Computed values

At the r²SCAN+rVV10 level, C42H24N4 (space group P-1, no. 2) shows an energy above the convex hull of 234 meV per atom, a cohesive energy per atom of 5.61 eV atom⁻¹ and a density of 1.39 g cm⁻³.
At the derived from G₀W₀@HSE06 level, CdSe (space group I432, no. 211) (start: HSE06) shows an Eg(G0W0) − Eg(HSE06) of 0.68 eV.
According to HSE06+SOC, electrons in the conduction band of Ag2MgGeTe4 (space group I-42m, no. 121) has an absolute Seebeck coefficient S(T = 300 K) at doping level N = 1e+18 cm⁻³ of -248 μV K⁻¹, an absolute Seebeck coefficient S(T = 300 K) at doping level N = 1e+19 cm⁻³ of -135 μV K⁻¹, an absolute Seebeck coefficient S(T = 300 K) at doping level N = 1e+20 cm⁻³ of -78 μV K⁻¹ and an absolute Seebeck coefficient S(T = 300 K) at doping level N = 1e+21 cm⁻³ of -28 μV K⁻¹.
According to r2SCAN meta-GGA, CaLa5Au6 (space group Immm, no. 71) has a bare plasma frequency ωpl of 4.05 eV, a square root of the mean-square Fermi velocity of 4.65 ×10⁵ m/s, a ρλ of 15.0 ×10⁻¹⁶ Ω m², a ħω_p,min of 3.82 eV, a plasma frequency along the direction where it is highest of 4.29 eV and a ρ × λ (best axis) of 13.4 ×10⁻¹⁶ Ω m².
At the r2SCAN meta-GGA level, LaSi (space group Cmcm, no. 63) shows an average formation energy E_f for a vacancy set of 1.72 eV.
At the HSE06 hybrid DFT level, AgTlI2 (space group I4/mcm, no. 140) (P = 2 GPa) shows a theoretical band gap of 1.93 eV.
According to r2SCAN meta-GGA, Rb2PdF6 (space group Fm-3m, no. 225) has a bulk modulus B0 of 20 GPa.
According to r²SCAN+rVV10, Im-3m Ta(110) on Fm-3m CaO(100), fit 2 (remark: this method failed a lab check: work of separation) has an ideal work of separation of 1.18 J m⁻².
According to HSE06 hybrid DFT, ordered TaSi0.5Ge0.5 (space group P2/m, no. 10) has a cell volume per atom of 16.1 Å³/atom.
At the r²SCAN with HSE06 band edges level, N on O's site in TbBi2O4Br (space group P4/mmm) shows a no-phonon line energy for hole trapping by the defect in charge state -1 of 1.26 eV, a reorganisation energy λ for hole capture by a centre of charge -1 of 0.87 eV, a mean phonon energy ħω for hole capture at q = -1 of 25 meV, a lower-bound Huang-Rhys factor for capture of a hole by the defect with charge -1 of 35.3 and a classical hole capture barrier from the configuration coordinate diagram (initial charge -1) of 0.04 eV.
According to r²SCAN+rVV10, Al13.9Si13.2Y11.6O54.5N6.7 glass (remark: a learned potential made the glass) has an average Born effective charge of Al of 2.73 e, an average Born effective charge of N of -2.23 e, an average Born effective charge of O of -1.94 e, an average Born effective charge of Si of 3.12 e and an average Born effective charge of Y of 3.61 e.
At the DFT (PBEsol) level, the (131) facet of CaTi2O4 (space group Cmcm, no. 63) shows a surface formation energy of 1.20 J m⁻².
According to r²SCAN+U, CaCr(PO4)2 (space group C2/m, no. 12) has a shear modulus of 59 GPa and a modulus of elasticity of 144 GPa.
According to r2SCAN meta-GGA, Sc6WO12 (space group R-3, no. 148) has a scandium 3d occupation number per atom of 1.2, a centre of gravity of the occupied Sc 3d states with respect to the top of the valence band of -2.38 eV, a tungsten 5d occupation number per atom of 3.0, a centre of gravity of the occupied W 5d states with respect to the top of the valence band of -4.36 eV, an oxygen 2p occupation number per atom of 4.9 and a centre of gravity of the occupied O 2p states with respect to the top of the valence band of -1.99 eV.
At the r²SCAN+U level, CaNiF5 (space group C2/c, no. 15) (remark: has imaginary modes) shows a largest imaginary phonon frequency of -34 cm⁻¹, a phonon cutoff frequency of 724 cm⁻¹ and a maximum ωLO(Γ) of 724 cm⁻¹.
At the HSE06 hybrid DFT level, CsPm3F10 (space group Fm-3m, no. 225) (remark: 4f levels left out) shows a theoretical minimum vertical gap between the valence and conduction bands of 9.13 eV.
According to r2SCAN meta-GGA, NaSrBO3 (space group P21/c, no. 14) has an average Bader volume per Na atom of 7.5 Å³, an average Bader volume per Sr atom of 16.6 Å³, an average Bader volume per B atom of 1.7 Å³ and an average Bader volume per O atom of 15.7 Å³.
At the r²SCAN+SOC level, electrons in the conduction band of La2O2Se (space group P-3m1, no. 164) shows a maximum S²σ/τ at 300 K of 11 ×10¹⁰ W/(m K² s), a maximum S²σ/τ at 600 K of 32 ×10¹⁰ W/(m K² s) and a maximum S²σ/τ at 900 K of 48 ×10¹⁰ W/(m K² s).
According to r2SCAN meta-GGA, NaRh2GeAs (space group I4mm, no. 107) has a principal component of the electric field gradient at the germanium site of 5.64 ×10²¹ V/m², a η of the EFG at Ge of 0.00, a magnitude of CQ(Ge) of 26.7 MHz, a Ge NQR frequency ν_NQR (highest line) of 4.45 MHz, a principal component of the electric field gradient at the arsenic site of 3.87 ×10²¹ V/m² and a η of the EFG at As of 0.00.
According to HSE06+SOC, electrons in the conduction band of Ba3SrNb2O9 (space group P-3m1, no. 164) has an absolute Seebeck coefficient S(T = 600 K) at doping level N = 1e+18 cm⁻³ of -739 μV K⁻¹, an absolute Seebeck coefficient S(T = 600 K) at doping level N = 1e+19 cm⁻³ of -540 μV K⁻¹, an absolute Seebeck coefficient S(T = 600 K) at doping level N = 1e+20 cm⁻³ of -343 μV K⁻¹ and an absolute Seebeck coefficient S(T = 600 K) at doping level N = 1e+21 cm⁻³ of -151 μV K⁻¹.
According to r²SCAN with HSE06 band edges, yttrium at the barium position in BaGeF6 (space group R-3m, no. 166) (at the allowed chemical potentials that minimize its formation energy) has a formation energy in the +1 charge state with the Fermi level at the valence band maximum of -3.47 eV and a formation energy in the -1 charge state with the Fermi level at the valence band maximum of 8.55 eV.
At the MACE-MPA-0 (machine-learned potential) level, Rb2AsCl5 (space group I4mm, no. 107) shows a lowest ω_opt(Γ) (< 0 if imaginary) of 33.69 cm⁻¹.
At the r2SCAN meta-GGA level, ZrCo6Ge6 (space group Immm, no. 71) shows a wavelength of the reflectance dip of 650 nm and a R_min at the reflectivity dip of 43 %.
At the r2SCAN meta-GGA level, ordered Ga0.25Al0.75P (space group P-43m, no. 215) (temp. 300 K) shows a κph of 49 W/m·K, a lattice thermal conductivity κl in the absence of isotopic disorder of 50 W/m·K, a polycrystalline lattice thermal conductivity (100 nm grain size) of 18 W/m·K, a lattice contribution to the thermal diffusivity of 29 mm²/s, an isochoric heat capacity per unit volume of 1.68 MJ/(m³ K) and an anharmonic linewidth/frequency (heat-capacity-weighted, %) of 0.36.
According to r2SCAN meta-GGA, CsIr2Ge2 (space group I4/mmm, no. 139) has an energy above the lowest-energy combination of other phases of 22 meV per atom and a DOS at the Fermi level of 0.54 per eV per atom.
According to MACE-MPA-0 (machine-learned potential), Ta4RhIn (space group I422, no. 97) (remark: doubtful: the cell is unstable against strain in DFT) has a bulk modulus B0 of 208 GPa.
According to r2SCAN meta-GGA, Sc3Ni2Ga3 (space group P-62m, no. 189) has a Sc 3d contribution to N(EF) in states per eV per Sc atom of 0.74, a Ni 3d contribution to N(EF) in states per eV per Ni atom of 0.34, a Ga 4s contribution to N(EF) in states per eV per Ga atom of 0.031 and a Ga 4p contribution to N(EF) in states per eV per Ga atom of 0.43.
At the r2SCAN meta-GGA level, Zr3B4Se (space group P-6m2, no. 187) shows a theoretical band gap of 0.00 eV.
According to r2SCAN meta-GGA, Mg2HfZrN4 (space group P2/m, no. 10) has an rms displacement of Mg along the a axis at 298 K of 0.068 Å, a √⟨u_b²⟩ of Mg at 298 K of 0.077 Å, a u_rms,∥c(Mg, 298 K) of 0.077 Å, an rms displacement of Hf along the a axis at 298 K of 0.060 Å, a √⟨u_b²⟩ of Hf at 298 K of 0.051 Å and a u_rms,∥c(Hf, 298 K) of 0.051 Å.
At the HSE06 hybrid DFT level, the boron–beryllium complex (B_Ga–Be_Ga) in hexagonal GaN shows a trap level Et − Ev (0/1−) of 0.94 eV and a trap depth Ec − Et (0/1−) of 2.26 eV.
At the r2SCAN meta-GGA level, BaZn3F9 (space group P6/mmm) shows a magnetic moment per atom of 0.05 μB per atom.
According to r²SCAN+rVV10, La2AsN (space group P2/c, no. 13) has a valence-band separation Ev1 − Ev2 of 0.00 eV.